crystal; space group; case; method; remark; result; measured
Re2MnO8; C2/m, #12; -; r2SCAN+U+rVV10; -; "bulk/shear modulus ratio 1.15; speed of longitudinal sound waves 2.90 km/s; transverse acoustic velocity 1.84 km/s; average speed of sound 2.03 km/s; TD 247 K; κ_min 0.62 W/mK"; -
IrCo3Te8; C2/m, #12; -; r2SCAN+rVV10; -; "elastic shear modulus 25.6 GPa; Young's modulus 66.7 GPa; Poisson's ratio 0.30; ρ 8.36 g/cc; modulus of hydrostatic compression 49.0 GPa; universal anisotropy factor AU 1.6"; -
CdPb4Se3Te2; R-3m, #166; -; DFT (PBEsol); -; mh* (harmonic average over directions) 0.234 m₀; -
HfSc2Ag2S6; P-31m, #162; p-type transport; r2SCAN + SOC; The undoped crystal's own electrons and holes change the coefficient by 10 μV/K or more up to 10¹⁸ per cm³ at 900 K, and the second set's often at heavier doping and lower temperature too. Those values hang on the gap, and on giving electrons and holes the same relaxation time. r2SCAN usually makes a gap too narrow. HSE06 gives these bands a gap of 1.82 eV; "absolute Seebeck coefficient S(T = 900 K) at doping level N = 1e+18 cm⁻³ 711 μV/K; absolute Seebeck coefficient S(T = 900 K) at doping level N = 1e+19 cm⁻³ 537 μV/K; absolute Seebeck coefficient S(T = 900 K) at doping level N = 1e+20 cm⁻³ 339 μV/K; absolute Seebeck coefficient S(T = 900 K) at doping level N = 1e+21 cm⁻³ 147 μV/K"; -
C10H12O4; P21, #4; -; r2SCAN+rVV10; -; E(VB) − E(VB−1) 0.00 eV; -
Sn12SrRb10; I-43m, #217; 300 K; r2SCAN meta-GGA; -; "κph 0.43 W/mK; κ_lat without phonon-isotope scattering 0.44 W/mK; lattice contribution to the thermal conductivity with 100 nm grains 0.34 W/mK; lattice thermal diffusivity αL 0.44 mm²/s; heat capacity at constant volume (Cv) 0.97 MJ/(m³ K); mode-heat-capacity-weighted average anharmonic linewidth as a percentage of frequency 4.5"; -
TaTe2Cl2; C2/m, #12; -; r2SCAN+rVV10; -; "electron mass 3° off the [10−1] direction 0.19 m₀; electron mass 16° off the [101] direction 1.4 m₀; electron effective mass along [010] 6.7 m₀"; -
CdHgCa2S4; I-42m, #121; -; HSE06 hybrid DFT; -; "highest Γ-point phonon frequency without LO–TO splitting (HSE06) 285 cm-1; HSE06 integrated intensity of the strongest infrared band 1147 km/mol per formula unit; volume-normalised total infrared band strength at the HSE06 level 11.61 km/mol per Å³; HSE06 IR intensity ratio I_max/ΣI 44 %; ν (strongest IR line, HSE06) 213 cm-1"; -
Ca2GaBi4; I4/mmm; -; r2SCAN+rVV10; -; "mean Bader effective charge QB of Ca 1.38 e; mean Bader effective charge QB of Ga -0.18 e; mean Bader effective charge QB of Bi -0.65 e"; -
BeSe; P-3m1, #164; -; DD-RSH-CAM; -; theoretical Eg (direct) 5.700 eV; BeSe (zincblende, F-43m): smallest direct gap = 5.5 eV (direct gap at zone centre)
BiOF; -; 2D slab; HSE06@PBE; -; theoretical Eg (direct) 5.346 eV; -
BiSbF8; P21/m, #11; -; r2SCAN and r2SCAN+rVV10; -; frequency of the highest polar LO mode 710 cm-1; -
Sc5ZrZn3; P63/mcm; -; r2SCAN meta-GGA; -; average volume per atom 20.3 A^3/atom; -
Zn6Ni3Sr; R3m, #160; -; r2SCAN meta-GGA; -; "lightness (L*) 80; a* 1; colour coordinate b* -1; C* (CIELAB color) 2"; -
zinc-blende BeS; F-43m, #216; -; r2SCAN with HSE06 band edges; -; n-type Fermi-level limit below the conduction band edge 0.06 eV; -
PtCs2C2; P-3m1, #164; 600 K; r2SCAN meta-GGA; -; "a-axis κph within one 100 nm crystallite 0.49 W/mK; lattice contribution to the thermal conductivity along b within one grain of size 100 nm 0.49 W/mK; phonon thermal conductivity in the c direction inside one 100 nm grain 6.3 W/mK"; -
R-3m LiPb(11-20)/Fd-3m La2Zr2O7(110) junction; -; -; r2SCAN+rVV10; -; "shortest nearest-neighbor distance across the interface 1.81 Å; interface dipole 1.05 eV"; -
AgGaSnSiP4; I-4; -; r2SCAN meta-GGA; -; E_f -0.17 eV per atom; -
C22H26CuF6N6O2Si; P-1, #2; -; r2SCAN + SOC; -; "Cu orbital moment for magnetization along [−0.31 −0.59 1] 0.021 μB; Cu orbital moment for magnetization along [1 −0.25 −0.03] 0.022 μB"; -
CaFe2Ti2P6O24; R3, #146; -; r2SCAN meta-GGA; -; saturation magnetic polarisation Js 0.22 T; -
Mg2BaSb2; I4/mmm, #139; -; HSE06 hybrid DFT; -; theoretical band gap 0.87 eV; -
Ga6La12C; R-3, #148; -; r2SCAN meta-GGA; -; average volume per atom 30.9 A^3/atom; -
TeS2; C2; holes; r2SCAN + SOC; -; "absolute Seebeck coefficient S(T = 900 K) at doping level N = 1e+18 cm⁻³ 683 μV/K; absolute Seebeck coefficient S(T = 900 K) at doping level N = 1e+19 cm⁻³ 490 μV/K; absolute Seebeck coefficient S(T = 900 K) at doping level N = 1e+20 cm⁻³ 295 μV/K; absolute Seebeck coefficient S(T = 900 K) at doping level N = 1e+21 cm⁻³ 124 μV/K"; -
(111) CuGd2O4 surface; Cmce, #64; O termination above 2 Cu, from the bulk band edges; HSE06 hybrid DFT; -; E_vac − E_CBM 3.42 eV; -
ZnNa2GeO4; Pc, #7; -; r2SCAN meta-GGA; -; "C44 42.4 GPa; C55 42.2 GPa; C66 21.9 GPa; C15 -0.8 GPa; C25 -1.3 GPa; C35 1.4 GPa"; -
CoTiP2O8; P-1, #2; -; r2SCAN+U; -; "effective mass of electrons along the crystallographic a axis 8.4 m₀; electron effective mass along [010] 12 m₀; effective electron mass along c* 34 m₀"; -
WS8Cl6; P-1; -; r2SCAN+rVV10; -; "E_hull 0.0 meV atom⁻¹; crystal binding energy relative to isolated atoms 3.25 eV per atom; ρ 2.88 g/cc; SOC-corrected formation energy -0.522 eV per atom"; -
YScPt4In2; P-6m2; -; r2SCAN meta-GGA; -; "occupation n_5s per In atom 1.2; occupied In 5s band center relative to the Fermi level -6.31 eV; occupation n_5p per In atom 2.2; occupied In 5p band center relative to the Fermi level -3.54 eV"; -
Fe11TiYC; Imm2, #44; -; r2SCAN meta-GGA; -; magnetic moment per atom 1.80 μB/atom; -
Sr3LaNb3O12; R3; -; r2SCAN meta-GGA; -; "average Bader volume of Sr 16.1 Å^3; average Bader volume of La 17.6 Å^3; average Bader volume of Nb 9.1 Å^3; average Bader volume of O 13.4 Å^3"; -
InAuTi4N2; P-6m2, #187; -; PBEsol + SOC; -; "plasma frequency ωp 2.8 eV; Fermi-surface rms of the electron group velocity 0.28 ×10⁶ m/s; total DOS at the Fermi level (both spins) 0.54 per eV per atom; Eliashberg coupling constant λ 0.34; transport EPC parameter 0.33; phonon energy ħω where cumulative λtr(ω) reaches λtr/2 31 meV"; -
a-Se0.72Ga0.28; -; -; r2SCAN+rVV10; a learned potential made the glass; "mass density 4.580 g/cc; Young's modulus 24.148 GPa; CN_avg 2.823; average nearest-neighbor bond length 2.422 Å; formation energy -0.375 eV per atom"; -